Computed values

Q: What does PBEsol give for W₂Mo₄RuIr intermetallic (Pmmm, #47)?
A: The cell volume V (Z = 1) is 121.0 Å³ and the volume per atom is 15.12 Å³.

Q: What does r2SCAN give for Ba₆S₅Te (C2/m, #12)?
A: The volume of the unit cell is 837.6 Å³ and the number of formula units Z is 2.

Task: estimate the PET-OMat-S (machine-learned potential) result for Mg₂Sc₂Cd₃Zn intermetallic (P-4m2, #115).
Answer: conventional cell volume (8 atoms) 164.5 Å³ and volume per atom 20.56 Å³

Q: What does r2SCAN+rVV10 give for Na₃W₂O₇ (sodium tungsten oxide) (P2₁/c, #14)?
A: The unit cell volume is 573.1 Å³ and the number of atoms in the cell is 48.

Q: What does PET-OMat-S (machine-learned potential) give for Zr₄FeCo intermetallic (I422, #97)?
A: The unit cell volume is 223.4 Å³ and the number of atoms in the cell is 12.

Q: What does r2SCAN give for thenardite-type Ag₂SO₄?
A: The cell volume is 766.6 Å³, the number of atoms in the cell is 56 and the volume per atom is 13.69 Å³.

Q: What does r2SCAN+rVV10 give for Sr2I3Br (Pmc21)?
A: The unit cell volume (12 atoms) is 481.0 Å³ and the volume per atom is 40.08 Å³.

Q: What does r2SCAN give for Ba₃Sc₂O₆ (barium scandium oxide) (I4/mmm, #139)?
A: The unit cell volume (22 atoms) is 368.7 Å³.

Q: What does MACE-MPA-0 (machine-learned potential) give for Y₆FeSb₂ (yttrium iron antimonide) (P-62m, #189)?
A: The conventional cell volume is 243.0 Å³ and the number of atoms in the cell is 9.

Q: What does r2SCAN give for LaSc₄S₆ (lanthanum scandium sulfide) (Cmcm, #63)?
A: The unit-cell volume (44 atoms) is 874.3 Å³.

Q: What does PBEsol give for Ti₂W₂Cu₃ intermetallic (P3m1, #156)?
A: The volume of the conventional unit cell (Z = 1) is 96.09 Å³.

Task: estimate the r2SCAN result for ZrIrSb (zirconium iridium antimonide) (F-43m, #216).
Answer: unit cell volume 253.6 Å³ and number of formula units Z 4

Task: estimate the r2SCAN result for Ac₃InO₆ (actinium indium oxide) (R-3, #148).
Answer: unit-cell volume (hexagonal axes, Z = 6) 1102 Å³ and volume per atom 18.37 Å³

Task: estimate the r2SCAN+rVV10 result for ilmenite NiTiO3 (R-3).
Answer: unit cell volume (hexagonal axes) 297.6 Å³ and number of atoms in the cell 30

Q: What does SevenNet-0 (machine-learned potential) give for FeNiB₂ (iron nickel boride) (Pmn2₁, #31)?
A: The cell volume V is 64.22 Å³ and the number of atoms in the cell is 8.

Q: What does r2SCAN give for PrSn2 (Cmmm)?
A: The volume of the unit cell (12 atoms) is 332.5 Å³.